Computed values

* zirconium vanadium ruthenium silicide Zr2VRu3Si3 (Amm2): DFT (PBE) cell volume V 274.9 Å³, number of atoms in the cell 18